Computed values

crystal; symmetry; method; Sommerfeld parameter γ [mJ/(mol K²)]
orthorhombic zirconium tantalum molybdenum germanide (ZrTa2MoGe2); Fmm2; PBEsol+DMFT; 8.766